First-principles data

At the r²SCAN+rVV10 with HSE06 band edges level, a magnesium atom occupying an antimony lattice site in rhombohedral antimony telluride (space group R-3m, rhombohedral) (under the most favorable growth conditions for the defect) shows a formation energy (EF = Eg/2) of -0.19 eV. According to r²SCAN with HSE06 band edges, a nitrogen atom occupying a sulfur lattice site in monoclinic Ga₂Ag₂Se₃S (space group C2, monoclinic) (under the most favorable growth conditions for the defect) has a formation energy (EF = Eg/2) of 2.38 eV.